{"formula": "MgGaH5", "sg": "Pnma", "xc": "G0W0 from r2SCAN", "theoretical Eg^G₀W₀ [eV]": 6.49}
{"formula": "CdAlSbS", "sg": "Pca21", "xc": "G0W0 from r2SCAN", "theoretical Eg^G₀W₀ [eV]": 2.15}